DFT results

r2SCAN with HSE06 band edges run on Zn₂BaO₃ (Immm, no. 71), iron substituting for zinc finished: unpaired electron number in the q = +2 state = 4, unpaired electron number in the q = +1 state = 5, unpaired electron number in the q = 0 state = 4
r2SCAN with HSE06 band edges run on CsK₂HoP₂O₈ (P-3m1, no. 164), barium substituting for cesium finished: unpaired electron number in the q = +1 state = 0.00, unpaired electron number in the q = 0 state = 1, unpaired electron number in the q = -1 state = 0.00
r2SCAN with HSE06 band edges run on Y₂Ba₂O₅ (C2/m, no. 12), potassium substituting for barium finished: unpaired electron number in the q = +1 state = 0.00, unpaired electron number in the q = 0 state = 1, unpaired electron number in the q = -1 state = 0.00
r2SCAN with HSE06 band edges run on CaGeO₃ (calcium metagermanate) (P-1, no. 2), interstitial calcium finished: unpaired electron number in the q = +2 state = 0.00, unpaired electron number in the q = +1 state = 1, unpaired electron number in the q = 0 state = 0.00